DFT results

Hf<sub>5</sub>Si<sub>3</sub>/SiGe(001) was studied in r2SCAN meta-GGA, where its interface energy equals 0.82 J/m².